Compound, Symmetry, Case, Theory, Remark, Result
Ba3ZnSb2O9, No. 194, calculated at 600 K, r2SCAN meta-GGA, -, frequency below which heat is carried (50%) 80 cm-1; frequency below which heat is carried (90%) 427 cm-1
lanthanum titanium oxide La3Ti2O7, No. 69, -, r2SCAN+U, -, elastic constant (C11) 280 GPa; elastic constant (C12) 129 GPa; elastic constant (C13) 95.8 GPa; elastic constant (C22) 246 GPa; elastic constant (C23) 109 GPa; elastic constant (C33) 310 GPa
strontium copper tin germanide Sr2Cu4SnGe3, No. 115, -, r2SCAN meta-GGA, -, interband ε2 (3 eV) 11; interband ε2 (5 eV) 7.3
cadmium aluminum oxide CdAl4O7, No. 15, "(111) face, top layer O, then Cd, Al and O", r2SCAN meta-GGA, -, outer atoms move out from slab middle (O) -1.12 Å
intermetallic Ba2SrPd2, No. 127, -, r2SCAN meta-GGA, -, interband ε2 (0.5 eV) 40; interband ε2 (0.75 eV) 26; interband ε2 (1 eV) 25; interband ε2 (1.25 eV) 22; interband ε2 (1.5 eV) 16; interband ε2 (2 eV) 14
FrMo(SO4)2, No. 147, -, r2SCAN+U, -, field gradient Vzz (Fr) 10.2 ×10²¹ V/m²; field gradient's asymmetry (Fr) 0.00; field gradient Vzz (Mo) -1.61 ×10²¹ V/m²; field gradient's asymmetry (Mo) 0.00; quadrupole coupling size (Mo) 0.857 MHz; highest NQR line (Mo) 0.257 MHz
1T-HfSe2, P-3m1, -, r2SCAN+rVV10, -, highest mode slope 2.4 cm-1/GPa; highest mode Gruneisen parameter 0.31; least Gruneisen parameter of modes from 50 cm-1 0.31; bulk modulus 29 GPa
K2NaSbF6, No. 14, -, r2SCAN shifted to the HSE06 gap, -, onset of direct absorption at 1 per μm 5.50 eV; calculated onset above band gap 0.07 eV; onset of direct absorption at 10 per μm 5.55 eV; direct absorption at 589 nm 0.00 per μm; efficiency of an ideal solar cell 0.5 μm thick by direct absorption 0.0 %
NiSi2(111)/Si(111) interface (type B) with Pt substituted for Ni, -, 2D concentration of 1.95×10¹⁴ atoms per cm², HSE06 hybrid DFT, an idealized interface; the same calculation in r2SCAN failed its lab check, electron barrier 0.86 eV; hole barrier 0.29 eV
bismuth scandium sulfide BiScS2, No. 166, -, r2SCAN meta-GGA, -, volume 24.7 Å³ per atom
intermetallic V5WAl2, No. 55, -, r2SCAN meta-GGA, -, net spin moment (with spin-orbit coupling) 0.71 μB per formula unit
americium rhenium oxide AmRe3O12, No. 176, -, r2SCAN meta-GGA, -, mean Bader basin volume (Am) 16.3 Å³; mean Bader basin volume (Re) 12.1 Å³; mean Bader basin volume (O) 17.4 Å³
thallium tungsten fluoride Tl2WF6, No. 14, -, r2SCAN+U, -, energy above hull 0.0 meV/atom; density 6.88 g/cm³
intermetallic Zr3Rh2IrAl3, No. 189, -, r2SCAN meta-GGA, -, states at the Fermi level per eV per atom of its element (Zr 4d) 0.72; states at the Fermi level per eV per atom of its element (Rh 4d) 0.38; states at the Fermi level per eV per atom of its element (Ir 5d) 0.46; states at the Fermi level per eV per atom of its element (Al 3p) 0.49
BaMg(CO3)2, R-3c, interstitial Ba, r2SCAN with HSE06 band edges, further charges may be stable, transition level above valence band (+2/+1) 4.07 eV; transition level below conduction band (+2/+1) 2.21 eV
RhSbP, No. 14, -, r2SCAN meta-GGA, -, bulk modulus 143 GPa